At the r2SCAN level, Y2FeSn2 in C2/m shows a magnitude of m_s(Fe) with SOC of 2.75 μB.

According to r2SCAN+rVV10, monoclinic CuPtCl₆ in C2/m has a magnitude of m_s(Cu) with SOC of 0.56 μB.